Simulation summary

IrRhW2 (Pmm2)
functional: DFT-r2SCAN
N(EF) including spin-orbit coupling: 0.63 per eV per atom
SOC-corrected cohesive energy: 6.93 eV per atom

AgAu2Ba (R-3m)
functional: DFT-r2SCAN
N(EF) including spin-orbit coupling: 0.23 per eV per atom

Sc4NiIrCu2 (R-3m)
functional: DFT-r2SCAN
N(EF) including spin-orbit coupling: 0.57 per eV per atom
SOC-corrected cohesive energy: 4.90 eV per atom

S8Sr2U3 (C2/m)
functional: r2SCAN+rVV10
N(EF) including spin-orbit coupling: 0.33 per eV per atom

HfZrNi2 (Amm2)
functional: DFT-r2SCAN
N(EF) including spin-orbit coupling: 0.51 per eV per atom
SOC-corrected cohesive energy: 5.67 eV per atom

Ba3Bi4Li4 (Immm)
functional: r2SCAN+rVV10
N(EF) including spin-orbit coupling: 0.16 per eV per atom

Ir5Mg2Si2Sn (P4/mbm)
functional: DFT-r2SCAN
N(EF) including spin-orbit coupling: 0.25 per eV per atom

SrAg2SnSi (I4mm)
functional: DFT-r2SCAN
N(EF) including spin-orbit coupling: 0.30 per eV per atom

IrPd2V (Amm2)
functional: DFT-r2SCAN
N(EF) including spin-orbit coupling: 0.74 per eV per atom

As3C3Ta4V2 (C2/c)
functional: DFT-r2SCAN
N(EF) including spin-orbit coupling: 0.45 per eV per atom

Ga2Ir3S2 (R-3m)
functional: DFT-r2SCAN
N(EF) including spin-orbit coupling: 0.55 per eV per atom

AgGe4Ir3Sr2 (P-4m2)
functional: DFT-r2SCAN
N(EF) including spin-orbit coupling: 0.59 per eV per atom

Li2Pt3B (P4332)
functional: DFT-r2SCAN
N(EF) including spin-orbit coupling: 0.35 per eV per atom
SOC-corrected cohesive energy: 4.71 eV per atom

Au6Cu2Pd3 (P-1)
functional: DFT-r2SCAN
N(EF) including spin-orbit coupling: 0.30 per eV per atom

Ba2SrPt (Pnna)
functional: DFT-r2SCAN
N(EF) including spin-orbit coupling: 0.45 per eV per atom

Ti2TaBi (P4/mmm)
functional: DFT-r2SCAN
N(EF) including spin-orbit coupling: 0.75 per eV per atom

Ca2Pd3Sn4 (Cmce)
functional: DFT-r2SCAN
N(EF) including spin-orbit coupling: 0.40 per eV per atom

AuZn5Zr4 (C2/m)
functional: DFT-r2SCAN
N(EF) including spin-orbit coupling: 0.56 per eV per atom

Hf3TiZn8 (P3m1)
functional: DFT-r2SCAN
N(EF) including spin-orbit coupling: 0.34 per eV per atom
SOC-corrected cohesive energy: 3.16 eV per atom

Sr2MgIr2Ga (Ibam)
functional: DFT-r2SCAN
N(EF) including spin-orbit coupling: 0.28 per eV per atom

Ni2S6Ta9 (P-62m)
functional: DFT-r2SCAN
N(EF) including spin-orbit coupling: 0.34 per eV per atom
SOC-corrected cohesive energy: 6.39 eV per atom

PdSn2 (I41/acd)
functional: DFT-r2SCAN
N(EF) including spin-orbit coupling: 0.35 per eV per atom

LaAg2SnGe (I4mm)
functional: DFT-r2SCAN
N(EF) including spin-orbit coupling: 0.24 per eV per atom

Br8CsNpTl2 (P2/m)
functional: r2SCAN+rVV10
N(EF) including spin-orbit coupling: 0.27 per eV per atom